Computed values

With r²SCAN, we obtain for tetragonal Na₂PdH₄ (I4/mmm, no. 139) a distance to the next valence band of 0.63 eV. Calculations on Ac2O2(SO4) (C2/c) with r²SCAN yield a distance to the next valence band of 0.00 eV. With r2SCAN+rVV10, we obtain for K2TlGaI4 (P2/m) a distance to the next valence band of 0.03 eV. With r2SCAN+rVV10, we obtain for tetragonal CeP₂S₆ (P4₂/m, no. 84) a distance to the next valence band of 0.00 eV. With r2SCAN+rVV10, we obtain for triclinic C₁₂H₁₂Cl₂N₂O₃ (P1̄, no. 2) a distance to the next valence band of 0.18 eV. Calculations on tetragonal silica (SiO₂) (I4/mcm, no. 140) with r²SCAN yield a distance to the next valence band of 0.00 eV. Calculations on monoclinic Mg₃HfZr₂N₆ (C2/m, no. 12) with r²SCAN yield a distance to the next valence band of 0.00 eV. With r2SCAN+rVV10, we obtain for cubic ammonia (NH₃) (P2₁3, no. 198) a distance to the next valence band of 0.14 eV. With r2SCAN+rVV10, we obtain for Li2SrThCl8 (P2/m) a distance to the next valence band of 0.16 eV. Calculations on cubic aluminum antimonide (AlSb) (F4̄3m, no. 216) with r2SCAN+rVV10 yield a distance to the next valence band of 0.00 eV. With r2SCAN+rVV10, we obtain for Cs2CaCdP2 (P-4m2) a distance to the next valence band of 0.00 eV. With r2SCAN+rVV10, we obtain for rhombohedral AcHAt₂ (R3m, no. 160) a distance to the next valence band of 0.05 eV. With r2SCAN+rVV10, we obtain for WMoS4 (P-3m1) a distance to the next valence band of 0.12 eV. Calculations on rhombohedral NaSbSeS (R3m, no. 160) with r²SCAN yield a distance to the next valence band of 1.08 eV. With r2SCAN+rVV10, we obtain for tetragonal ordered Rb₀.₅K₀.₅MgBi (P4mm, no. 99) a distance to the next valence band of 0.00 eV. Calculations on Zr7O11N2 (P1) with r²SCAN yield a distance to the next valence band of 0.07 eV. With r2SCAN+rVV10, we obtain for monoclinic FrIBr₆ (C2/m, no. 12) a distance to the next valence band of 0.11 eV. Calculations on trigonal K₃ScNb₂O₈ (P3̄m1, no. 164) with r²SCAN yield a distance to the next valence band of 0.01 eV. With r2SCAN+rVV10, we obtain for triclinic C₁₄H₁₁NO₂S (P1̄, no. 2) a distance to the next valence band of 0.00 eV. Calculations on monoclinic CaB₂S₄ (Cc, no. 9) with r²SCAN yield a distance to the next valence band of 0.25 eV. With r2SCAN+rVV10, we obtain for tetragonal CsBCl₄ (P4₂/nmc, no. 137) a distance to the next valence band of 0.00 eV. Calculations on rhombohedral Ba₂NBr (R3m, no. 160) with r2SCAN+rVV10 yield a distance to the next valence band of 0.08 eV. Calculations on orthorhombic TiP₂Se₆ (Fdd2, no. 43) with r2SCAN+rVV10 yield a distance to the next valence band of 0.17 eV. With r²SCAN, we obtain for K2VO2(PO4) (P21/c) a distance to the next valence band of 0.00 eV. With r2SCAN+U, we obtain for monoclinic Ti₃GeO₇ (P2₁/m, no. 11) a distance to the next valence band of 0.00 eV. Calculations on tetragonal Mg₁₀PtBi₄ (I4/m, no. 87) with r2SCAN+rVV10 yield a distance to the next valence band of 0.00 eV. Calculations on AgH3C5O3S (P-1) with r²SCAN yield a distance to the next valence band of 0.27 eV. Calculations on tetragonal LiTlMgF₆ (P4₂nm, no. 102) with r²SCAN yield a distance to the next valence band of 0.00 eV. Calculations on C15H13ClN4O2 (P-1) with r2SCAN+rVV10 yield a distance to the next valence band of 0.15 eV. Calculations on rhombohedral K₂Zr(IO₃)₆ (R3̄, no. 148) with r²SCAN yield a distance to the next valence band of 0.14 eV. Calculations on monoclinic Ba₂CdBr₆ (P2₁/c, no. 14) with r2SCAN+rVV10 yield a distance to the next valence band of 0.00 eV. Calculations on Na2PrHoSe4 (P2/m) with r2SCAN+rVV10 yield a distance to the next valence band of 0.00 eV.